{"compound": "osbornite (TiN)", "method": "GFN1-xTB (tight binding)", "volume of the conventional unit cell [Å³]": 73.33, "number of formula units Z": 4, "volume per atom [Å³]": 9.166}
{"compound": "niobium molybdenum nitride NbMo3N4", "space_group": "P-6m2", "method": "PET-MAD-S 1.6 (machine-learned potential)", "volume of the conventional unit cell [Å³]": 81.89, "number of atoms in the cell": 8, "volume per atom [Å³]": 10.24}
{"compound": "strontium magnesium zinc nitride SrMgZnN2", "space_group": "I4mm", "method": "HSE06", "volume of the conventional unit cell (Z = 2) [Å³]": 162.5}
{"compound": "Ba6Au5Bi intermetallic", "space_group": "Immm", "method": "r2SCAN", "volume of the conventional unit cell [Å³]": 799.0, "number of atoms in the cell": 24}
{"compound": "LiAsH6", "space_group": "R-3", "method": "PBEsol", "volume of the conventional unit cell (hexagonal axes, Z = 3) [Å³]": 193.7, "volume per atom [Å³]": 8.071}
{"compound": "Ge3Si", "space_group": "Cm", "method": "PBEsol", "volume of the conventional unit cell (24 atoms) [Å³]": 532.5}
{"compound": "Y2OBr2", "space_group": "C2/m", "method": "r2SCAN+D3(BJ)", "volume of the conventional unit cell [Å³]": 508.6, "number of formula units Z": 4, "volume per atom [Å³]": 25.43}
{"compound": "rock-salt HgSe", "space_group": "Fm-3m", "method": "r2SCAN", "volume of the conventional unit cell (Z = 4) [Å³]": 189.0}
{"compound": "silver zinc oxide Ag2ZnO4", "space_group": "I4_1/amd", "method": "r2SCAN+U", "volume of the conventional unit cell [Å³]": 366.5, "number of atoms in the cell": 28, "volume per atom [Å³]": 13.09}
{"compound": "CsLiSnBr4Cl2", "space_group": "C2", "method": "r2SCAN+D3(BJ)", "volume of the conventional unit cell [Å³]": 627.6, "number of formula units Z": 2}
{"compound": "vanadium oxide VO2", "space_group": "Pmn2_1", "method": "r2SCAN+U", "volume of the conventional unit cell (Z = 2) [Å³]": 59.22, "volume per atom [Å³]": 9.870}
{"compound": "CsCl-type TmAu", "space_group": "Pm-3m", "method": "r2SCAN0", "volume of the conventional unit cell (Z = 1) [Å³]": 43.56}
{"compound": "ScAlO3", "space_group": "P21/m", "method": "PBEsol", "volume of the conventional unit cell [Å³]": 118.0, "number of formula units Z": 2}
{"compound": "Li8TeSe3O16", "space_group": "P2", "method": "SCAN", "volume of the conventional unit cell [Å³]": 278.1, "number of atoms in the cell": 28}
{"compound": "aluminum hydride AlH3", "space_group": "R-3c", "method": "PBEsol", "volume of the conventional unit cell (hexagonal axes, 24 atoms) [Å³]": 190.7, "volume per atom [Å³]": 7.948}
{"compound": "magnesium cadmium indium oxide MgCdIn4O8", "space_group": "F-43m", "method": "WC", "volume of the conventional unit cell [Å³]": 745.6, "number of atoms in the cell": 56}